{"formula": "orthorhombic InSb", "sg": "Cmcm", "xc": "TASK", "density of states within about 0.4 eV of the Fermi level [states/eV per atom]": 0.335}
{"formula": "tetragonal Mg2RhAu4", "sg": "I4/mmm", "case": "neutral Au-on-Mg antisite (Au_Mg), cell size N_atoms = 28", "xc": "PBEsol", "density of states within about 0.4 eV of the Fermi level [states/eV per atom]": 0.391}
{"formula": "Y3Zn2In", "sg": "P4/mmm", "xc": "PBEsol", "density of states within about 0.4 eV of the Fermi level [states/eV per atom]": 0.761}
{"formula": "cubic Cr3IrN", "sg": "Pm-3m", "xc": "r2SCAN", "density of states within about 0.4 eV of the Fermi level [states/eV per atom]": 1.158}
{"formula": "cubic V2MoIr", "sg": "Fm-3m", "case": "substitutional W impurity at the vanadium site (W_V), 1 in every 16 substituted", "xc": "BEEF-vdW", "density of states within about 0.4 eV of the Fermi level [states/eV per atom]": 1.239}
{"formula": "trigonal TiSnTaSe6", "sg": "P3m1", "xc": "optB88-vdW", "density of states within about 0.4 eV of the Fermi level [states/eV per atom]": 0.363}
{"formula": "MnNbCo4", "sg": "Pmma", "case": "2 + 2 superlattice", "xc": "r2SCAN", "density of states within about 0.4 eV of the Fermi level [states/eV per atom]": 0.894, "spin polarisation near the Fermi level [%]": -40.59, "largest spin moment on one atom [μB]": 3.753}
{"formula": "orthorhombic Nb11Cr", "sg": "Cmmm", "xc": "r2SCAN", "density of states within about 0.4 eV of the Fermi level [states/eV per atom]": 1.309, "shear modulus (Hill average) [GPa]": 19.93, "Young's modulus (Hill average) [GPa]": 57.63, "Poisson's ratio (Hill average)": 0.446, "longitudinal speed of sound in a polycrystal [km/s]": 4.906, "transverse speed of sound in a polycrystal [km/s]": 1.530}
{"formula": "orthorhombic Cr2Ru3Rh3Zn4", "sg": "Pmmm", "case": "(1,1) superlattice", "xc": "r2SCAN", "density of states within about 0.4 eV of the Fermi level [states/eV per atom]": 0.740, "spin polarisation near the Fermi level [%]": 29.56, "largest spin moment on one atom [μB]": 2.151}
{"formula": "tetragonal TaNb2CrN2", "sg": "P4/nmm", "case": "substitutional Mn impurity at the Cr site (Mn_Cr), 1 in every 8 substituted", "xc": "r2SCAN+rVV10", "density of states within about 0.4 eV of the Fermi level [states/eV per atom]": 0.495}
{"formula": "monoclinic Ir8Rh2Co", "sg": "C2/m", "xc": "r2SCAN", "density of states within about 0.4 eV of the Fermi level [states/eV per atom]": 0.994, "spin polarisation near the Fermi level [%]": 1.71, "largest spin moment on one atom [μB]": 1.934}
{"formula": "monoclinic Y4Hf3ZrSb4", "sg": "C2/m", "xc": "MS-PBEl", "density of states within about 0.4 eV of the Fermi level [states/eV per atom]": 0.914}
{"formula": "Ba3Fe2PbO9", "sg": "P-3m1", "xc": "BLYP", "density of states within about 0.4 eV of the Fermi level [states/eV per atom]": 0.226, "spin polarisation near the Fermi level [%]": -12.07, "largest spin moment on one atom [μB]": 2.976}
{"formula": "VO3", "sg": "R-3m", "xc": "PBEsol", "density of states within about 0.4 eV of the Fermi level [states/eV per atom]": 0.578, "spin polarisation near the Fermi level [%]": -9.64, "largest spin moment on one atom [μB]": 0.101}
{"formula": "cubic Mo6IrCu", "sg": "Pm-3", "case": "substitutional Li impurity at the Cu site (Li_Cu), 1 in every 4 substituted", "xc": "GAM", "density of states within about 0.4 eV of the Fermi level [states/eV per atom]": 1.034}
{"formula": "padmaite (PdBiSe)", "xc": "r2SCAN+SOC", "density of states within about 0.4 eV of the Fermi level [states/eV per atom]": 0.425}